L12 InMg3; DFT-r2SCAN; energy below which phonons contribute half of the electrical resistivity at 77 K: 9.5 meV
CoW2B2 (space group No. 71); PBEsol + SOC; energy below which phonons contribute half of the electrical resistivity at 77 K: 20 meV
Cu4Nb5Si4 (space group No. 87); DFT-r2SCAN; energy below which phonons contribute half of the electrical resistivity at 77 K: 20 meV
PtGe2 (space group No. 58); PBEsol + SOC; energy below which phonons contribute half of the electrical resistivity at 77 K: 11 meV
SnP (space group I4mm); DFT-r2SCAN; energy below which phonons contribute half of the electrical resistivity at 77 K: 13 meV
Ga10NiLa2 (space group No. 139); DFT-r2SCAN; energy below which phonons contribute half of the electrical resistivity at 77 K: 9.9 meV
Ta2ZrN (space group No. 129); DFT-r2SCAN; energy below which phonons contribute half of the electrical resistivity at 77 K: 13 meV
HgPt5P (space group No. 123); PBEsol + SOC; energy below which phonons contribute half of the electrical resistivity at 77 K: 9.4 meV
YCuSb2 (space group P4/nmm); DFT-r2SCAN; energy below which phonons contribute half of the electrical resistivity at 77 K: 12 meV
Sn6Ru4Y (space group No. 121); PBEsol + SOC; energy below which phonons contribute half of the electrical resistivity at 77 K: 10 meV
Ga8CoY2 (space group No. 123); DFT-r2SCAN; energy below which phonons contribute half of the electrical resistivity at 77 K: 11 meV
YIr2Si2 (space group I4/mmm); PBEsol + SOC; energy below which phonons contribute half of the electrical resistivity at 77 K: 16 meV